{"compound": "Mg4RhAu2", "space_group": "R-3m, #166", "method": "r²SCAN", "(ρλ)_max (worst transport axis) [×10⁻¹⁶ Ω m²]": 17.0}
{"compound": "Mg8Pd2Au", "space_group": "Immm", "method": "r²SCAN", "(ρλ)_max (worst transport axis) [×10⁻¹⁶ Ω m²]": 19.0}
{"compound": "Ta4Ru5Al", "space_group": "P4/mmm, #123", "method": "r²SCAN", "(ρλ)_max (worst transport axis) [×10⁻¹⁶ Ω m²]": 42.8, "spin polarization of the current [%]": -2}
{"compound": "Ti3Pd2Zn", "space_group": "Pmmm, #47", "method": "r²SCAN", "(ρλ)_max (worst transport axis) [×10⁻¹⁶ Ω m²]": 12.6}
{"compound": "Ru2Rh3", "space_group": "C2/m, #12", "method": "r²SCAN", "(ρλ)_max (worst transport axis) [×10⁻¹⁶ Ω m²]": 5.29}
{"compound": "Mg4MnPt5", "space_group": "P4/mmm, #123", "method": "r²SCAN", "(ρλ)_max (worst transport axis) [×10⁻¹⁶ Ω m²]": 19.3}
{"compound": "PtCu2Au8", "space_group": "C2/m, #12", "method": "r²SCAN", "(ρλ)_max (worst transport axis) [×10⁻¹⁶ Ω m²]": 10.6}
{"compound": "Zr5Fe4Ag", "space_group": "P4/mmm, #123", "method": "r²SCAN", "(ρλ)_max (worst transport axis) [×10⁻¹⁶ Ω m²]": 46.6}
{"compound": "FeRh2", "space_group": "I41/amd, #141", "method": "r²SCAN", "(ρλ)_max (worst transport axis) [×10⁻¹⁶ Ω m²]": 21.7}
{"compound": "Mn4FeRh5", "space_group": "P4/mmm", "method": "r²SCAN", "(ρλ)_max (worst transport axis) [×10⁻¹⁶ Ω m²]": 15.4, "spin polarization of the current [%]": 44}
{"compound": "Pd3Cu2Zn", "space_group": "P-3m1, #164", "method": "r²SCAN", "(ρλ)_max (worst transport axis) [×10⁻¹⁶ Ω m²]": 14.9}
{"compound": "Ta3Mo2Mn", "space_group": "Cmmm, #65", "method": "r²SCAN", "(ρλ)_max (worst transport axis) [×10⁻¹⁶ Ω m²]": 9.90}
{"compound": "V5Rh4Pd", "space_group": "P4/mmm, #123", "method": "r²SCAN", "(ρλ)_max (worst transport axis) [×10⁻¹⁶ Ω m²]": 12.0}
{"compound": "Pa4VO10", "space_group": "R-3m, #166", "method": "r²SCAN", "(ρλ)_max (worst transport axis) [×10⁻¹⁶ Ω m²]": 179, "spin polarization of the current [%]": 2}
{"compound": "Ta2Cr2CoNi", "space_group": "Amm2, #38", "method": "r²SCAN", "(ρλ)_max (worst transport axis) [×10⁻¹⁶ Ω m²]": 19.3, "spin polarization of the current [%]": -8}
{"compound": "La2Ru3Si5", "space_group": "Ibam, #72", "method": "r²SCAN", "(ρλ)_max (worst transport axis) [×10⁻¹⁶ Ω m²]": 68.3}